{"compound": "Pb5Se4Te", "space_group": "R3m, rhombohedral", "method": "SevenNet-0 (machine-learned potential)", "volume of the unit cell (hexagonal axes) [Å³]": 1071, "number of formula units Z": 3}
{"compound": "cadmium zinc sulfide (CdZnS2)", "space_group": "I-42d, tetragonal", "method": "DFT (r2SCAN)", "unit cell volume [Å³]": 356.2, "number of formula units Z": 4}
{"compound": "TiIrSn", "space_group": "F-43m", "method": "DFT-PBE", "conventional cell volume [Å³]": 239.2, "number of formula units Z": 4}
{"compound": "magnesium cadmium zinc oxide (Mg2CdZnO4)", "space_group": "P3m1, trigonal", "method": "PET-MAD-S 1.6 (machine-learned potential)", "unit-cell volume [Å³]": 102.8, "number of formula units Z": 1}